Calculated properties

Sc₅Se₄ (I4/m) by DFT-r2SCAN => plasma frequency 1.93 eV, rms Fermi velocity 2.23 ×10⁵ m/s, resistivity times mean free path 33.2 ×10⁻¹⁶ Ω m², lowest plasma frequency 1.66 eV, highest plasma frequency 2.39 eV, resistivity times mean free path along best axis 20.1 ×10⁻¹⁶ Ω m²
La₃Pt₄As₂ (C2/m) by DFT-r2SCAN => plasma frequency 3.11 eV, rms Fermi velocity 4.97 ×10⁵ m/s, resistivity times mean free path 26.2 ×10⁻¹⁶ Ω m², lowest plasma frequency 1.16 eV, highest plasma frequency 4.65 eV, resistivity times mean free path along best axis 12.0 ×10⁻¹⁶ Ω m²
MgMn₂Au₄Al (P4/mmm) by DFT-r2SCAN => plasma frequency 5.63 eV, rms Fermi velocity 8.13 ×10⁵ m/s, resistivity times mean free path 13.5 ×10⁻¹⁶ Ω m², lowest plasma frequency 3.88 eV, highest plasma frequency 6.33 eV, resistivity times mean free path along best axis 10.9 ×10⁻¹⁶ Ω m²
Ac₂HgO₂ (I4/mmm) by r2SCAN+rVV10 => plasma frequency 3.42 eV, rms Fermi velocity 4.75 ×10⁵ m/s, resistivity times mean free path 24.0 ×10⁻¹⁶ Ω m², lowest plasma frequency 2.16 eV, highest plasma frequency 3.90 eV, resistivity times mean free path along best axis 19.0 ×10⁻¹⁶ Ω m²
TbPtIn (P6̄2m) by DFT-r2SCAN => plasma frequency 3.77 eV, rms Fermi velocity 3.70 ×10⁵ m/s, resistivity times mean free path 15.9 ×10⁻¹⁶ Ω m², lowest plasma frequency 3.16 eV, highest plasma frequency 4.76 eV, resistivity times mean free path along best axis 9.61 ×10⁻¹⁶ Ω m²
Y₄Pt₂Ag (R3̄m) by DFT-r2SCAN => plasma frequency 3.67 eV, rms Fermi velocity 4.42 ×10⁵ m/s, resistivity times mean free path 16.6 ×10⁻¹⁶ Ω m², lowest plasma frequency 3.63 eV, highest plasma frequency 3.76 eV, resistivity times mean free path along best axis 15.9 ×10⁻¹⁶ Ω m²
Sr₃GaTi₂O₉ (P3̄m1) by DFT-r2SCAN => plasma frequency 1.81 eV, rms Fermi velocity 2.32 ×10⁵ m/s, resistivity times mean free path 38.0 ×10⁻¹⁶ Ω m², lowest plasma frequency 1.80 eV, highest plasma frequency 1.81 eV, resistivity times mean free path along best axis 37.8 ×10⁻¹⁶ Ω m²
Tl₂Ba₂AgO₆ (C2/m) by DFT-r2SCAN => plasma frequency 2.49 eV, rms Fermi velocity 5.35 ×10⁵ m/s, resistivity times mean free path 56.7 ×10⁻¹⁶ Ω m², lowest plasma frequency 0.23 eV, highest plasma frequency 3.05 eV, resistivity times mean free path along best axis 38.2 ×10⁻¹⁶ Ω m²
Rh₁₃Pt₃ (Amm2) by DFT-r2SCAN => plasma frequency 7.32 eV, rms Fermi velocity 4.75 ×10⁵ m/s, resistivity times mean free path 4.76 ×10⁻¹⁶ Ω m², lowest plasma frequency 6.83 eV, highest plasma frequency 7.60 eV, resistivity times mean free path along best axis 4.47 ×10⁻¹⁶ Ω m²
La₂RuPt₃Ge₄ (P4̄m2) by DFT-r2SCAN => plasma frequency 3.77 eV, rms Fermi velocity 5.43 ×10⁵ m/s, resistivity times mean free path 19.2 ×10⁻¹⁶ Ω m², lowest plasma frequency 1.44 eV, highest plasma frequency 4.50 eV, resistivity times mean free path along best axis 13.4 ×10⁻¹⁶ Ω m²
Ba₂Au₄Zn₃Ge (P4̄m2) by DFT-r2SCAN => plasma frequency 3.63 eV, rms Fermi velocity 5.62 ×10⁵ m/s, resistivity times mean free path 22.4 ×10⁻¹⁶ Ω m², lowest plasma frequency 2.37 eV, highest plasma frequency 4.12 eV, resistivity times mean free path along best axis 17.4 ×10⁻¹⁶ Ω m²
Hf₂ZnB₂ (Cmmm) by DFT-r2SCAN => plasma frequency 3.98 eV, rms Fermi velocity 6.53 ×10⁵ m/s, resistivity times mean free path 20.9 ×10⁻¹⁶ Ω m², lowest plasma frequency 3.68 eV, highest plasma frequency 4.22 eV, resistivity times mean free path along best axis 19.0 ×10⁻¹⁶ Ω m²
Ti₃Ru₄Zn (R3̄m) by DFT-r2SCAN => plasma frequency 4.30 eV, rms Fermi velocity 4.15 ×10⁵ m/s, resistivity times mean free path 12.7 ×10⁻¹⁶ Ω m², lowest plasma frequency 4.16 eV, highest plasma frequency 4.37 eV, resistivity times mean free path along best axis 12.6 ×10⁻¹⁶ Ω m²
Mg3Rh2Cu (P4/mmm) by DFT-r2SCAN => plasma frequency 5.31 eV, rms Fermi velocity 7.07 ×10⁵ m/s, resistivity times mean free path 12.9 ×10⁻¹⁶ Ω m², lowest plasma frequency 5.18 eV, highest plasma frequency 5.57 eV, resistivity times mean free path along best axis 12.9 ×10⁻¹⁶ Ω m²
Ca3IrAg (Fmmm) by DFT-r2SCAN => plasma frequency 3.42 eV, rms Fermi velocity 5.15 ×10⁵ m/s, resistivity times mean free path 23.0 ×10⁻¹⁶ Ω m², lowest plasma frequency 2.95 eV, highest plasma frequency 3.98 eV, resistivity times mean free path along best axis 17.2 ×10⁻¹⁶ Ω m²
LaRhGa₄ (Pmma) by DFT-r2SCAN => plasma frequency 2.55 eV, rms Fermi velocity 4.26 ×10⁵ m/s, resistivity times mean free path 36.7 ×10⁻¹⁶ Ω m², lowest plasma frequency 2.25 eV, highest plasma frequency 2.79 eV, resistivity times mean free path along best axis 28.4 ×10⁻¹⁶ Ω m²
Au₄Sn₂Bi₃ (C2/m) by r2SCAN+rVV10 => plasma frequency 6.93 eV, rms Fermi velocity 10.0 ×10⁵ m/s, resistivity times mean free path 10.9 ×10⁻¹⁶ Ω m², lowest plasma frequency 6.74 eV, highest plasma frequency 7.04 eV, resistivity times mean free path along best axis 10.1 ×10⁻¹⁶ Ω m²
SrAuBi (P6₃/mmc) by r2SCAN+rVV10 => plasma frequency 1.41 eV, rms Fermi velocity 7.29 ×10⁵ m/s, resistivity times mean free path 194 ×10⁻¹⁶ Ω m², lowest plasma frequency 0.62 eV, highest plasma frequency 1.67 eV, resistivity times mean free path along best axis 143 ×10⁻¹⁶ Ω m²
MgRhP (Pnma) by DFT-r2SCAN => plasma frequency 3.84 eV, rms Fermi velocity 4.73 ×10⁵ m/s, resistivity times mean free path 17.2 ×10⁻¹⁶ Ω m², lowest plasma frequency 2.92 eV, highest plasma frequency 4.61 eV, resistivity times mean free path along best axis 11.7 ×10⁻¹⁶ Ω m²
CaAg₉Sn₂ (R3̄m) by DFT-r2SCAN => plasma frequency 4.55 eV, rms Fermi velocity 6.66 ×10⁵ m/s, resistivity times mean free path 17.4 ×10⁻¹⁶ Ω m², lowest plasma frequency 4.33 eV, highest plasma frequency 4.96 eV, resistivity times mean free path along best axis 15.0 ×10⁻¹⁶ Ω m²
Sc₅In₄ (P6₃/mcm) by DFT-r2SCAN => plasma frequency 1.89 eV, rms Fermi velocity 2.20 ×10⁵ m/s, resistivity times mean free path 33.6 ×10⁻¹⁶ Ω m², lowest plasma frequency 1.67 eV, highest plasma frequency 2.25 eV, resistivity times mean free path along best axis 23.8 ×10⁻¹⁶ Ω m²
MoCrMnGa (F4̄3m) by DFT-r2SCAN => plasma frequency 3.73 eV, rms Fermi velocity 2.92 ×10⁵ m/s, resistivity times mean free path 12.1 ×10⁻¹⁶ Ω m², spin polarisation of current -37 %
Ti₃WIr₂ (P4/mmm) by DFT-r2SCAN => plasma frequency 3.84 eV, rms Fermi velocity 3.86 ×10⁵ m/s, resistivity times mean free path 13.6 ×10⁻¹⁶ Ω m², lowest plasma frequency 2.81 eV, highest plasma frequency 4.26 eV, resistivity times mean free path along best axis 10.7 ×10⁻¹⁶ Ω m²
LaPt3Sn (P4mm) by DFT-r2SCAN => plasma frequency 4.09 eV, rms Fermi velocity 6.06 ×10⁵ m/s, resistivity times mean free path 19.1 ×10⁻¹⁶ Ω m², lowest plasma frequency 3.98 eV, highest plasma frequency 4.31 eV, resistivity times mean free path along best axis 17.8 ×10⁻¹⁶ Ω m²